Calculated properties

Calculations on Ba3GeCl2 in C2/m, no. 12 with r2SCANh yield a volume per atom of 37.1 Å³ per atom. With MACE-MPA-0 (machine-learned potential), we obtain for Nb6CuAsP in P-6, no. 174 (remark: doubtful: the cell is unstable against strain in DFT) a bulk modulus B of 184 GPa.